## BaSrCdSb2 [Cmc21]
r2SCAN+rVV10 results
single-crystal elastic constant C11: 82.0 GPa
single-crystal elastic constant C12: 31.0 GPa
single-crystal elastic constant C13: 22.8 GPa
single-crystal elastic constant C22: 63.0 GPa
single-crystal elastic constant C23: 21.8 GPa
single-crystal elastic constant C33: 38.7 GPa

## BaSrGaGeN [P2_1/m]
r2SCAN+rVV10 results
single-crystal elastic constant C46: -0.6 GPa

## BaAl2SnS6 [C2/c]
r2SCAN+rVV10 results
single-crystal elastic constant C11: 86.6 GPa
single-crystal elastic constant C12: 37.1 GPa
single-crystal elastic constant C13: 38.6 GPa
single-crystal elastic constant C22: 86.7 GPa
single-crystal elastic constant C23: 40.2 GPa
single-crystal elastic constant C33: 92.5 GPa

## IrGe2 [Fm-3m]
r2SCAN results
single-crystal elastic constant C11: 187 GPa
single-crystal elastic constant C12: 143 GPa
single-crystal elastic constant C44: 27.4 GPa

## Fe5Co6Ga [Immm]
r2SCAN results
single-crystal elastic constant C11: 384 GPa
single-crystal elastic constant C12: 150 GPa
single-crystal elastic constant C13: 79.6 GPa
single-crystal elastic constant C22: 308 GPa
single-crystal elastic constant C23: 148 GPa
single-crystal elastic constant C33: 378 GPa

## La4RhCu [P2_1/m]
r2SCAN results
single-crystal elastic constant C46: -2.9 GPa

## GeSiS4 [I-4]
r2SCAN results
single-crystal elastic constant C16: -0.1 GPa

## Ba3Pd2Sb4 [C2/m]
r2SCAN+rVV10 results
single-crystal elastic constant C44: 17.4 GPa
single-crystal elastic constant C55: 22.4 GPa
single-crystal elastic constant C66: 18.0 GPa
single-crystal elastic constant C15: 0.1 GPa
single-crystal elastic constant C25: -7.4 GPa
single-crystal elastic constant C35: -6.1 GPa

## BAsO3 [P-1]
r2SCAN+rVV10 results
single-crystal elastic constant C24: 1.3 GPa
single-crystal elastic constant C25: -0.9 GPa
single-crystal elastic constant C26: -4.9 GPa
single-crystal elastic constant C34: -0.8 GPa
single-crystal elastic constant C35: -1.7 GPa
single-crystal elastic constant C36: 3.3 GPa

## Sn5TeS4 [C2/m]
r2SCAN+rVV10 results
single-crystal elastic constant C44: 26.8 GPa
single-crystal elastic constant C55: 33.7 GPa
single-crystal elastic constant C66: 52.8 GPa
single-crystal elastic constant C15: -8.8 GPa
single-crystal elastic constant C25: -14.3 GPa
single-crystal elastic constant C35: 15.4 GPa

## LiTaSiO5 [P21/c]
r2SCAN results
single-crystal elastic constant C44: 50.3 GPa
single-crystal elastic constant C55: 111 GPa
single-crystal elastic constant C66: 69.6 GPa
single-crystal elastic constant C15: 69.1 GPa
single-crystal elastic constant C25: -14.6 GPa
single-crystal elastic constant C35: -13.4 GPa

## Rb2Rh3S4 [Fmmm]
r2SCAN results
single-crystal elastic constant C11: 82.2 GPa
single-crystal elastic constant C12: 31.3 GPa
single-crystal elastic constant C13: 11.1 GPa
single-crystal elastic constant C22: 85.4 GPa
single-crystal elastic constant C23: 12.6 GPa
single-crystal elastic constant C33: 26.5 GPa